Computed values

formula, space group, method, Sc 3d projected DOS at the Fermi level (states/eV per Sc atom), Sn 5s projected DOS at the Fermi level (states/eV per Sn atom), Sn 5p projected DOS at the Fermi level (states/eV per Sn atom)
ScMgSn2, No. 139, DFT (r2SCAN), 1.25, 0.041, 0.30